Calculated properties

Q: What does GGA-PBEsol give for B2 HfIr?
A: The conventional cell volume is 34.36 Å³ and the number of formula units Z is 1.